Simulation summary

ordered Hf0.5Zr0.5O2 [Pc], defect pair of an oxygen vacancy defect and magnesium substituting for hafnium, an ordered alloy
functional: HSE06 hybrid DFT
metastable (0/+) charge transition level above the VBM: 0.71 eV
metastable (0/+) charge transition level below the CBM: 4.87 eV
metastable (4-/3-) charge transition level above the VBM: 5.30 eV
metastable (4-/3-) charge transition level below the CBM: 0.28 eV

monoclinic ZrO2 [P21/c], Ca on Zr's site next to Y on Zr's site
functional: HSE06 hybrid DFT
metastable (3-/2-) charge transition level above the VBM: 1.12 eV
metastable (3-/2-) charge transition level below the CBM: 4.09 eV

o-hafnium oxide [Pca21], magnesium substituting for hafnium
functional: r2SCAN meta-GGA
remark: the host may rearrange around Mg_Hf(0)
metastable (-/0) charge transition level above the VBM: 0.16 eV

corundum (alumina), defect pair of an oxygen vacancy defect and carbon substituting for aluminum
functional: r2SCAN meta-GGA
remark: C_Al–v_O(-2) can rearrange into a lower defect; C_Al–v_O can rearrange into a lower defect
metastable (3-/2-) charge transition level above the VBM: 6.54 eV